Calculated properties

monoclinic CaPtP$_6$ (calcium platinum phosphide) (space group C2/m)
functional: DFT (r2SCAN)
average Ca-site bond length (6 nearest neighbors): 3.034 Å